Simulation summary

formula	symmetry	method	result
C15H15N5O4	P-1	r²SCAN+rVV10	2p-projected electron count per C site in the occupied bands 2.7; centroid of the occupied C 2p PDOS (E_VBM = 0) -5.27 eV; 1s-projected electron count per H site in the occupied bands 0.7; centroid of the occupied H 1s PDOS (E_VBM = 0) -5.95 eV; 2p-projected electron count per O site in the occupied bands 4.2; centroid of the occupied O 2p PDOS (E_VBM = 0) -4.50 eV
SnCuSbO6	P42nm	r²SCAN	5s-projected electron count per Sb site in the occupied bands 0.7; centroid of the occupied Sb 5s PDOS (E_VBM = 0) -8.34 eV; 5p-projected electron count per Sb site in the occupied bands 1.0; centroid of the occupied Sb 5p PDOS (E_VBM = 0) -4.81 eV; 2p-projected electron count per O site in the occupied bands 5.0; centroid of the occupied O 2p PDOS (E_VBM = 0) -2.74 eV
CuScTe2	P3m1	r²SCAN+rVV10	5p-projected electron count per Te site in the occupied bands 4.7; centroid of the occupied Te 5p PDOS (E_VBM = 0) -3.35 eV
Sn3Nb2Ta4C3	C2/c	r²SCAN	5p-projected electron count per Sn site in the occupied bands 2.7; barycentre of the filled part of the Sn 5p band referenced to the Fermi energy -3.94 eV; 2p-projected electron count per C site in the occupied bands 3.2; barycentre of the filled part of the C 2p band referenced to the Fermi energy -5.13 eV
InPd2Ti2	P42/mnm	r²SCAN	5p-projected electron count per In site in the occupied bands 2.5; barycentre of the filled part of the In 5p band referenced to the Fermi energy -2.90 eV
Rb2CaUSe4	P2/m	r²SCAN+rVV10	4p-projected electron count per Rb site in the occupied bands 6.0; centroid of the occupied Rb 4p PDOS (E_VBM = 0) -11.43 eV; 6d-projected electron count per U site in the occupied bands 2.3; 5f-projected electron count per U site in the occupied bands 2.9; centroid of the occupied U 5f PDOS (E_VBM = 0) -0.92 eV; 4p-projected electron count per Se site in the occupied bands 4.9
Au2IrCa6	P21/c	r²SCAN	5d-projected electron count per Ir site in the occupied bands 9.0; barycentre of the filled part of the Ir 5d band referenced to the Fermi energy -2.00 eV; 5d-projected electron count per Au site in the occupied bands 9.9; barycentre of the filled part of the Au 5d band referenced to the Fermi energy -4.66 eV
SnPdF6	P-31c	r²SCAN	2p-projected electron count per F site in the occupied bands 5.6; centroid of the occupied F 2p PDOS (E_VBM = 0) -3.37 eV
KAcW2O8	C2/m	r²SCAN	5d-projected electron count per W site in the occupied bands 3.1; centroid of the occupied W 5d PDOS (E_VBM = 0) -3.78 eV; 2p-projected electron count per O site in the occupied bands 4.8; centroid of the occupied O 2p PDOS (E_VBM = 0) -2.04 eV
NbLaSi	P4/nmm	r²SCAN	3p-projected electron count per Si site in the occupied bands 2.9; barycentre of the filled part of the Si 3p band referenced to the Fermi energy -2.26 eV
HfCr2TlO8	P2/c	r²SCAN+U	5d-projected electron count per Hf site in the occupied bands 1.7; barycentre of the filled part of the Hf 5d band referenced to the Fermi energy -5.52 eV; 2p-projected electron count per O site in the occupied bands 4.7; barycentre of the filled part of the O 2p band referenced to the Fermi energy -4.52 eV
RuZnTeO6	P42nm	r²SCAN	3d-projected electron count per Zn site in the occupied bands 9.9; centroid of the occupied Zn 3d PDOS (E_VBM = 0) -4.91 eV; 4d-projected electron count per Ru site in the occupied bands 5.8; centroid of the occupied Ru 4d PDOS (E_VBM = 0) -3.34 eV; 5s-projected electron count per Te site in the occupied bands 0.8; centroid of the occupied Te 5s PDOS (E_VBM = 0) -10.76 eV